* FeTe<sub>2</sub>O<sub>5</sub>Br (P2<sub>1</sub>/c, no. 14): PBE+U cell volume V 1279 Å³, number of atoms in the cell 72
* Mg3MnFeO5 (Cm): PBE+U cell volume V 203.4 Å³, number of atoms in the cell 20
* Zr<sub>3</sub>TaC<sub>2</sub>N<sub>2</sub> (R-3m, no. 166): hybrid DFT (HSE06) cell volume V (hexagonal axes, 24 atoms) 285.0 Å³, volume per atom 11.88 Å³
* Cs<sub>2</sub>LiInCl<sub>6</sub> (R-3m, no. 166): DFT (PBEsol) cell volume V (hexagonal axes, Z = 6) 1637 Å³, volume per atom 27.29 Å³
* Cd2InBiO6 (R3): MACE-MPA-0 (machine-learned potential) cell volume V (hexagonal axes, 30 atoms) 415.6 Å³
* Nb<sub>2</sub>Si (I4/mcm, no. 140): PET-OMat-S (machine-learned potential) cell volume V 198.6 Å³, number of formula units Z 4
* Ta2Al3 (Cmcm): DFT (PBEsol) cell volume V 323.2 Å³, number of formula units Z 4, volume per atom 16.16 Å³
* SrPbZrTiO6 (F-43m): PET-OMat-S (machine-learned potential) cell volume V (40 atoms) 537.8 Å³